DFT results

Ca3Ir3Zn (Cmcm, No. 63) / r²SCAN / colour CIELAB (L*): 76 / colour CIELAB (a*): -2 / colour CIELAB (b*): 4 / colour CIELAB (C*): 4
rhombohedral Ti2O3(01-12) deposited on ferroelectric orthorhombic HfO2(210) / r2SCAN+rVV10 / shortest distance across: 1.96 Å / interface dipole: -0.45 eV
C4CaNi3O12 (R32, No. 155) / HSE06 (remark: without scattering by spins) / lattice thermal conductivity along a at 300 K by the Boltzmann equation in HSE06: 3.13 W/(m K) / lattice thermal conductivity along b at 300 K by the Boltzmann equation in HSE06: 3.13 W/(m K) / lattice thermal conductivity along c at 300 K by the Boltzmann equation in HSE06: 4.07 W/(m K) / mean lattice thermal conductivity with one isotope of each element at 300 K by the Boltzmann equation in HSE06: 3.47 W/(m K) / lattice thermal conductivity in its best direction at 300 K by the Boltzmann equation in HSE06: 4.07 W/(m K)
AgLaPdSi2 (I-4m2, No. 119) / r²SCAN / colour CIELAB (L*): 72 / colour CIELAB (a*): 1 / colour CIELAB (b*): 0.00 / colour CIELAB (C*): 1
SiSn (F-43m, No. 216), no spin / r²SCAN / density: 4.48 g/cm³ / cohesive energy: 3.81 eV/atom
Ba3Cu2Er2O10Pt (C2/m, No. 12) / r2SCAN+U / mean Bader basin volume (Ba): 22.5 Å³ / mean Bader basin volume (Er): 12.7 Å³ / mean Bader basin volume (Cu): 10.4 Å³ / mean Bader basin volume (Pt): 11.8 Å³ / mean Bader basin volume (O): 13.0 Å³
Ba2HO6Ru (Cm, No. 8) / r²SCAN / electron density of states mass: 4.1 m_e / effective density of conduction states at 300 K: 2.1e+20 per cm³ / distance to the next conduction band of its spin: 0.29 eV / hole mass: 10 m_e / hole density of states mass: 11 m_e / effective density of valence states at 300 K: 9.3e+20 per cm³
Ba2F8Zr (Pnma, No. 62) / r²SCAN / rms displacement along one axis at 298 K (Ba): 0.096 Å / rms displacement along one axis at 298 K (Zr): 0.080 Å / rms displacement along one axis at 298 K (F): 0.120 Å